Computed values

When WPd4Pt (P2/m) is calculated with DFT (r2SCAN), the enthalpy of formation is -0.1 eV per atom. When Zn3Pd2NiSc6 (Cmmm) is calculated with AM05 (remark: doubtful: it includes the strain energy of another functional's geometry), the enthalpy of formation is -0.5 eV per atom. When RuTiLiP (F-43m) is calculated with DFT (r2SCAN), the enthalpy of formation is -0.8 eV per atom. We ran BLYP on α-Bi2O5Se (Aem2) and found that its enthalpy of formation is -1.1 eV per atom. Experiment gives Bi2O5Se (Aem2) a formation enthalpy of -884.5 kJ/mol (polycrystal, 298.15 K, decomposition equilibrium). When VCr2Cu (P4/mmm) is calculated with DFT (r2SCAN), the enthalpy of formation is 0.2 eV per atom. We ran DFT (r2SCAN) on CaYMg14 (P4/mmm) and found that its enthalpy of formation is 0.0 eV per atom. When LaAsP4 (P21/m) is calculated with DFT (r2SCAN), the enthalpy of formation is -0.7 eV per atom. When Ga2Ni2Cr (P2/m) is calculated with DFT (r2SCAN), the enthalpy of formation is -0.3 eV per atom. When BaGeO2 (P1) is calculated with DFT (r2SCAN), the enthalpy of formation is -2.3 eV per atom. We ran r2SCAN+rVV10 on C12H11ClFeO (P21) and found that its enthalpy of formation is -0.1 eV per atom. When SnCdNa2S4 (I-4) is calculated with DFT (LDA) (remark: doubtful: it includes the strain energy of another functional's geometry), the enthalpy of formation is -0.8 eV per atom. When Cd2Mg2Se3S (Pmm2) is calculated with DFT (r2SCAN), the enthalpy of formation is -1.1 eV per atom. We ran r2SCAN+rVV10 on Ag(C6H4N2)2(NO3) (C2) and found that its enthalpy of formation is 0.0 eV per atom. We ran DFT (r2SCAN) on GaAg9Se6 (P213) and found that its enthalpy of formation is -0.2 eV per atom. When GaAg9Se6 (phase not stated) is measured, the formation enthalpy is -413.1 kJ/mol (298 K, EMF). We ran r2SCAN+U on a random substitutional alloy of Dy0.25Gd0.75VO3 (Pnma) and found that its enthalpy of formation is -3.3 eV per atom. We ran PET-MAD-S 1.6 (machine-learned potential) on Cd2Cs2SPo2 (C2/m) and found that its enthalpy of formation is -0.9 eV per atom. When K2AgPuCl8 (P-1) is calculated with r2SCAN+U, the enthalpy of formation is -1.7 eV per atom. When rhombohedral double perovskite TaBiBa2O6 is calculated with DFT (r2SCAN) (remark: doubtful: it includes the strain energy of another functional's geometry), the enthalpy of formation is -2.8 eV per atom. We ran DFT (r2SCAN) on Ir3NiY4 (Pmmm) and found that its enthalpy of formation is -0.7 eV per atom. We ran DFT (r2SCAN) on LiIrSe2 (R-3m) and found that its enthalpy of formation is -0.7 eV per atom. We ran OFR2 on VRuNiSi3 (Pmm2) (remark: doubtful: it includes the strain energy of another functional's geometry) and found that its enthalpy of formation is -0.4 eV per atom. We ran r2SCAN+D4 on Th2AgYTe6 (C2/m) and found that its enthalpy of formation is -1.3 eV per atom. When PuCePBr2 (P3m1) is calculated with r2SCAN+rVV10, the enthalpy of formation is -1.8 eV per atom. We ran DFT (r2SCAN) on Sc2ZrRu5Si2 (P4/mbm) and found that its enthalpy of formation is -0.7 eV per atom.